DFT results

| formula | theory | remark | result |
|---|---|---|---|
| AlGaAs2(001) [P-4m2] [zincblende (100)]/BiCuS2(001) [Pnma] | r2SCAN+rVV10 | - | work of separation 0.39 J/m²; shortest distance across 2.40 Å; interface dipole 0.26 eV |
| TiN(001) bonded to V2C(110) (ζ-Fe2N structure) | r2SCAN+rVV10 | - | work of separation 3.28 J/m²; work of adhesion (at most twice the metal's surface energy) 3.28 J/m²; contact angle 32.7 degrees; spacing 1.79 Å |
| CoPt(100) [P4/mmm]/TaSi2(10-10) [P6422] | r2SCAN+rVV10 | - | work of separation 5.06 J/m²; shortest distance across 2.45 Å; contact potential 0.91 eV |
| Ca4Bi2O(001) [I4/mmm]/ZrSe2(0001) [P-3m1] | r2SCAN+rVV10 | - | work of separation 0.584 J/m²; shortest distance across 2.98 Å; interface dipole -1.17 eV |
| Ca(100) [Fm-3m]/NbIr3(100) [Pm-3m] | r2SCAN+rVV10 | - | work of separation 3.36 J/m²; shortest distance across 2.91 Å; contact potential -2.20 eV |
| Ba3MgNb2O9(01-11) [P-3m1]/AlGaAs2(001) [P-4m2] [zincblende (100)], coincidence cell 3 | r2SCAN+rVV10 | - | work of separation 1.19 J/m²; shortest distance across 1.88 Å; interface dipole -0.640 eV |
| Th3N4(0001) [R-3m]/WSe2(0001) [P63/mmc], coincidence cell 2 | r2SCAN+rVV10 | - | work of separation 0.410 J/m²; shortest distance across 3.21 Å; interface dipole 0.0584 eV |
| Nb5B6(010) [Cmmm]/ZrO2(001) [P42/nmc] | r2SCAN+rVV10 | this method failed a lab check: work of separation | work of separation 2.61 J/m² |
| Ia-3 Mg3P2(110) on Pnma LaYO3(001), fit 2 | r2SCAN+rVV10 | - | work of separation 1.71 J/m²; shortest distance across 1.91 Å; interface dipole 1.15 eV |
| CuAu(101) bonded to SrHfO3(001) (orthorhombic perovskite structure) | r2SCAN+rVV10 | this method failed a lab check: a work of adhesion's change between two substrates | work of separation 1.01 J/m²; work of adhesion (at most twice the metal's surface energy) 1.01 J/m²; contact angle 106 degrees |
| Ca2SiO4(100) [Pnma]/Ca2GeO4(100) [Pnma] | r2SCAN+rVV10 | - | work of separation 2.18 J/m²; shortest distance across 2.42 Å; interface dipole 0.233 eV |
| BeO(11-20) [P63mc]/Sr4P2O(101) [I4/mmm] | r2SCAN+rVV10 | - | work of separation 0.607 J/m²; shortest distance across 2.09 Å; interface dipole 1.17 eV |